Compound & Space group & System & Method & Remark & Result \\
\hline
(11$\bar{2}$0) rhombohedral NbTaCN surface & R3m, rhombohedral & 9.4 Å film & PBE & doubtful: it includes the strain energy of another functional's geometry & surface energy σ 2.75 J/m² \\
hexagonal ordered Si$_{0.5}$Sn$_{0.5}$ & P$\bar{6}$m2, hexagonal & - & LDA & doubtful: the gap is so narrow that the bands may be inverted & electron effective mass 0.12 mₑ \\
Os2TaAl & Fm-3m & - & r2SCAN & - & modulus of elasticity in shear 163 GPa; Young's modulus E 413 GPa \\
RbTa2AsS2 & P63/mmc & (0001) surface & r²SCAN+rVV10 & - & work function φ 2.45 eV \\
tetragonal AuAgBr$_4$ & I4/mcm, tetragonal & - & rev-vdW-DF2 & - & ρ$_{calc}$ 6.34 g/cc; energy above the convex hull of competing phases 69 meV/atom \\
triclinic CoSr$_2$SbO$_6$ & P$\bar{1}$, triclinic & transition: Néel & PBE+U linear response, mean field & - & mean-field Néel temperature T_N from linear-response theory 133 K \\
hexagonal Na$_6$SiTe & P$\bar{6}$m2, hexagonal & - & PET-OMat-S (machine-learned potential) & - & mean atomic volume 29.3 Å³ per atom \\
trigonal VCo$_{17}$O$_{24}$ & P$\bar{3}$m1, trigonal & - & a learned potential, at 300 K with vibrations, on a structure that the potential relaxed and DFT didn't & - & volume at room temperature from a machine-learned potential including vibrational effects 9.47 Å³ per atom \\